First-principles data

compound; space group; method; birefringence at 589 nm; refractive index at 589 nm; theoretical height of the onset of absorption above the band gap [eV]
hexagonal AgKSe; P63/mmc; an independent-particle absorption spectrum (r2SCAN+rVV10, shifted to HSE06's gap); 0.610; 2.57; 0.01